{"compound": "KCuZr2S4", "space_group": "#166", "method": "DFT (r2SCAN)", "theoretical density [g cm⁻³]": 4.39, "signed distance to the hull of all other phases (positive above) [meV/atom]": 152, "cohesive energy (E_coh) [eV per atom]": 4.96, "D(EF) [per eV per atom]": 0.38}
{"compound": "CaMn2Pt2", "space_group": "#139", "method": "DFT (r2SCAN)", "theoretical density [g cm⁻³]": 9.25, "cohesive energy (E_coh) [eV per atom]": 4.71, "D(EF) [per eV per atom]": 0.268}
{"compound": "Ag2SnSbSe4", "space_group": "R-3m", "method": "DFT (r2SCAN)", "theoretical density [g cm⁻³]": 6.83, "signed distance to the hull of all other phases (positive above) [meV/atom]": 13, "cohesive energy (E_coh) [eV per atom]": 2.98, "D(EF) [per eV per atom]": 0.21}
{"compound": "Fe2Sb2O7", "space_group": "#227", "method": "r²SCAN+U", "theoretical density [g cm⁻³]": 6.02, "signed distance to the hull of all other phases (positive above) [meV/atom]": 122}